{"formula": "Ge2La3Ni", "sg": "#62", "xc": "DFT-r2SCAN", "mass that the first step takes up as H2 [%]": 0.05}